First-principles data

SevenNet-l3i5 (machine-learned potential) predicts that Cs₄RbLiO₂Se [P4/mmm, No. 123] has a shear modulus (Hill average) of 7.04 GPa, a Young's modulus (Hill average) of 18.74 GPa, an elastic constant C11 of 31.78 GPa, an elastic constant C12 of 11.01 GPa, an elastic constant C13 of 13.33 GPa and an elastic constant C33 of 27.93 GPa.
r2SCAN gives Sc₆OsTe₂ [P6̄2m, No. 189] a plasma frequency of 1.75 eV, a rms Fermi velocity of 1.81 ×10⁵ m/s, a resistivity times mean free path of 32.3 ×10⁻¹⁶ Ω m², a lowest plasma frequency of 1.57 eV, a highest plasma frequency of 2.08 eV and a resistivity times mean free path along best axis of 23.9 ×10⁻¹⁶ Ω m².
r2SCAN+rVV10 predicts that C19H14FN3O3 [P-1] has an energy above hull of 359 meV/atom, a cohesive energy of 5.16 eV/atom and a density of 1.51 g/cm³.
r2SCAN+rVV10 gives GaSe₂ [P1̄, No. 2] a hole density of states mass of 3.5 m_e, an effective density of valence states at 300 K of 1.6e+20 per cm³ and a distance to the next valence band of 1.14 eV.